orthorhombic NbMoPtNi (space group #47)
functional: MS-PBEl
density of states within about 0.2 eV of the Fermi level: 0.782 states/eV per atom
mean Fermi velocity: 3.750 10⁵ m/s

TiSe2 (space group P63mc), -0.8% biaxial strain in the (0001) plane
functional: PBEsol+DMFT
largest lasting moment of a d shell in the paramagnet: 0.046 μB
largest instantaneous moment of a d shell: 1.473 μB
mass enhancement of the quasiparticles: 1.107

CaY7 (space group Fm-3m)
functional: r2SCAN
elastic constant (C11): 53.5 GPa
elastic constant (C12): 27.7 GPa
elastic constant (C44): 35.8 GPa

tetragonal BaIr2GeB (space group #107)
functional: r2SCAN
absorption of a small sphere in water (400 to 700 nm): 14 μm²/μm³
absorption of a small sphere in water (700 to 1350 nm): 8.3 μm²/μm³

LaLuxSc1−xO3 (x = 0.875) (space group #62), random alloy
functional: HSE06
calculated band gap with spin-orbit coupling: 5.93 eV
calculated least direct gap: 6.23 eV
calculated gap bowing: 1.14 eV
bowing with spin-orbit coupling: 1.40 eV

hexagonal Pd6SnSb2 (space group #189)
functional: r2SCAN
field gradient Vzz (Sn): 12.0 ×10²¹ V/m²
field gradient's asymmetry (Sn): 0.00
field gradient Vzz (Sb): 17.3 ×10²¹ V/m²
field gradient's asymmetry (Sb): 0.00
quadrupole coupling size (Sb): 227 MHz
highest NQR line (Sb): 68.2 MHz

SrCaGa2Sn2 (space group P63/mmc)
functional: r2SCAN
mean Bader charge (Sr): 1.39 e
mean Bader charge (Ca): 1.33 e
mean Bader charge (Ga): -0.48 e
mean Bader charge (Sn): -0.89 e

orthorhombic Rb2Mn3S4 (space group #72), for T = 300 K
functional: r2SCAN+rVV10
lattice thermal conductivity within one 100 nm grain (a): 1.8 W/(m K)
lattice thermal conductivity within one 100 nm grain (b): 1.5 W/(m K)
lattice thermal conductivity within one 100 nm grain (c): 1.1 W/(m K)